| formula | symmetry | functional | remark | magnetic moment [μB per formula unit] |
|---|---|---|---|---|
| U2Os3Si5 | C2/c | r2SCAN meta-GGA | - | 0.00 |
| Cs2Au2NpTe4 | C2/m, monoclinic | r2SCAN+rVV10 | - | 3.37 |
| Ba2EuV2O8 | R-3m, rhombohedral | r2SCAN meta-GGA | - | 7.00 |
| SrCdS2 | Pnma | r2SCAN meta-GGA | - | 0.00 |
| ZrTaB4 | P6/mmm, hexagonal | r2SCAN meta-GGA | - | 0.00 |
| V6AuSb | Pm-3, cubic | r2SCAN meta-GGA | - | 0.00 |
| Pb3Bi2O3 | P2_1/m, monoclinic | rev-vdW-DF2 | - | 0.00 |
| CoGaAl | Pmmm | r2SCAN meta-GGA | the magnetic order is undecided | 0.1 |